Computed values

Sr4Ca4Mg (I4/mmm)
functional: r²SCAN
unscreened free-electron (Drude) plasma energy: 3.00 eV
minimum principal-axis bare plasma energy ħω_p,min: 2.92 eV
lowest plasmon frequency: 8.22 eV
localised surface plasmon Q factor (−ε_1/ε_2) for 633 nm light: 1.8
fraction of incident sunlight absorbed by an opaque specimen: 29 %
visible light transmittance of a 10 nm film: 62 %

Hf2Zr2N3 (C2/m)
functional: r²SCAN
unscreened free-electron (Drude) plasma energy: 4.14 eV
minimum principal-axis bare plasma energy ħω_p,min: 3.74 eV
lowest plasmon frequency: 14.58 eV
localised surface plasmon Q factor (−ε_1/ε_2) for 633 nm light: 0.15
fraction of incident sunlight absorbed by an opaque specimen: 40 %
visible light transmittance of a 10 nm film: 23 %

PtRhSe4 (C2/m)
functional: r2SCAN+rVV10
unscreened free-electron (Drude) plasma energy: 3.86 eV
minimum principal-axis bare plasma energy ħω_p,min: 3.04 eV
lowest plasmon frequency: 21.62 eV
fraction of incident sunlight absorbed by an opaque specimen: 48 %
visible light transmittance of a 10 nm film: 23 %
width of the hyperbolic region: 0.00 eV

BaBi₃Sn₂ (Pmmn)
functional: r2SCAN+rVV10
unscreened free-electron (Drude) plasma energy: 3.44 eV
minimum principal-axis bare plasma energy ħω_p,min: 1.40 eV
lowest plasmon frequency: 11.05 eV
localised surface plasmon Q factor (−ε_1/ε_2) for 633 nm light: 0.03
fraction of incident sunlight absorbed by an opaque specimen: 41 %
visible light transmittance of a 10 nm film: 22 %

Ag₅Pd₆Zn (Cmmm)
functional: r²SCAN
unscreened free-electron (Drude) plasma energy: 6.13 eV
localised surface plasmon Q factor (−ε_1/ε_2) for 633 nm light: 0.26
fraction of incident sunlight absorbed by an opaque specimen: 36 %
visible light transmittance of a 10 nm film: 29 %
width of the hyperbolic region: 0.00 eV
interband ε_2 averaged over 800–2500 nm: 14

RuS (P4/nmm)
functional: r2SCAN+rVV10
unscreened free-electron (Drude) plasma energy: 3.66 eV
minimum principal-axis bare plasma energy ħω_p,min: 1.70 eV
lowest plasmon frequency: 21.99 eV
fraction of incident sunlight absorbed by an opaque specimen: 58 %
visible light transmittance of a 10 nm film: 24 %
width of the hyperbolic region: 0.14 eV

Rh4Zn3Al (P4/mmm)
functional: r²SCAN
unscreened free-electron (Drude) plasma energy: 6.23 eV
minimum principal-axis bare plasma energy ħω_p,min: 5.36 eV
lowest plasmon frequency: 19.59 eV
localised surface plasmon Q factor (−ε_1/ε_2) for 633 nm light: 0.04
fraction of incident sunlight absorbed by an opaque specimen: 38 %
visible light transmittance of a 10 nm film: 30 %

Hf₂In₅Mg (Pbam)
functional: r²SCAN
unscreened free-electron (Drude) plasma energy: 4.72 eV
minimum principal-axis bare plasma energy ħω_p,min: 4.32 eV
lowest plasmon frequency: 12.73 eV
fraction of incident sunlight absorbed by an opaque specimen: 38 %
visible light transmittance of a 10 nm film: 18 %
width of the hyperbolic region: 0.00 eV